DFT results

| formula | symmetry | theory | remark | result |
|---|---|---|---|---|
| orthorhombic SnSiO4 | Fmmm, orthorhombic | rigid-ion Morse (force field) | - | unit cell volume (48 atoms) 1118 Å³; volume per atom 23.29 Å³ |
| Ac(CN2)Cl | P21/m | HSE06 hybrid DFT | - | unit cell volume 173.5 Å³; number of formula units Z 2 |
| hexagonal molybdenum tetraboride | P63/mmc, hexagonal | PET-OMAD-S (machine-learned potential) | - | unit cell volume (10 atoms) 81.29 Å³ |
| orthorhombic RbPS3 | Immm, orthorhombic | r²SCAN+D3(BJ) | - | unit cell volume 534.2 Å³; number of atoms in the cell 20; volume per atom 26.71 Å³ |
| Rh2ZnIn | P4/mmm | SCAN+rVV10 | - | unit cell volume 58.34 Å³; number of atoms in the cell 4 |
| monoclinic NiVO4 | P2/c, monoclinic | r2SCAN meta-GGA | - | unit cell volume (Z = 2) 111.0 Å³; volume per atom 9.254 Å³ |
| LiVF3 | R32 | r²SCAN+rVV10 | - | unit cell volume (hexagonal axes) 313.2 Å³; number of formula units Z 6; volume per atom 10.44 Å³ |
| Zr2Zn2GaAl | P-6m2 | HSE06 hybrid DFT | - | unit cell volume 104.4 Å³; number of formula units Z 1 |
| tetragonal YAgSb2 | P4/nmm, tetragonal | r2SCAN meta-GGA | - | unit cell volume 197.0 Å³; number of atoms in the cell 8 |
| cubic Pd7Sb | Fm-3m, cubic | r2SCAN meta-GGA | - | unit cell volume (32 atoms) 496.6 Å³ |
| orthorhombic SnGe | Imm2, orthorhombic | MACE-MPA-0 (machine-learned potential) | - | unit cell volume 348.7 Å³; number of formula units Z 6 |
| monoclinic Mg2Cd2TeSe3 | C2, monoclinic | r²SCAN+rVV10 | - | unit cell volume (16 atoms) 459.8 Å³ |
| monoclinic Mg2LaTaO6 | P21/c, monoclinic | r2SCAN meta-GGA | - | unit cell volume 247.2 Å³; number of formula units Z 2 |
| Ca3AsN | Pnma | r²SCAN+rVV10 | - | unit cell volume 420.4 Å³; number of formula units Z 4 |
| monoclinic K3TiF6 | P21/c, monoclinic | r²SCAN+U | - | unit cell volume (20 atoms) 335.4 Å³ |
| hexagonal B4N3As | P-6m2, hexagonal | GFN1-xTB (tight binding) | doubtful: it relaxed to a cell whose proportions differ from the given one's by over 8% | unit cell volume (8 atoms) 84.06 Å³ |
| monoclinic CsAgLaBr5 | C2/c, monoclinic | r²SCAN+rVV10 | - | unit cell volume (32 atoms) 1226 Å³ |
| rhombohedral MgHg2Zn2Te5 | R3m, rhombohedral | DFT-LDA | - | unit cell volume (hexagonal axes) 930.9 Å³; number of atoms in the cell 30 |
| tetragonal SnGe7C2 | I-4m2, tetragonal | r2SCAN meta-GGA | - | unit cell volume 382.6 Å³; number of formula units Z 2 |
| orthorhombic iridium diselenide | Pnma, orthorhombic | optB86b-vdW | - | unit cell volume 478.1 Å³; number of atoms in the cell 24 |
| Sc2In3 | P4/m | PET-OMAD-S (machine-learned potential) | - | unit cell volume (Z = 2) 219.5 Å³; volume per atom 21.95 Å³ |
| Rb2Pb2S3 | C2/c | r²SCAN+rVV10 | - | unit cell volume (Z = 4) 945.0 Å³ |
| La2NiHgO6 | R-3 | r2SCAN meta-GGA | - | unit cell volume (hexagonal axes, Z = 3) 392.5 Å³; volume per atom 13.08 Å³ |
| monoclinic SnGeSe4 | P2/m, monoclinic | rev-vdW-DF2 | - | unit cell volume 146.7 Å³; number of formula units Z 1 |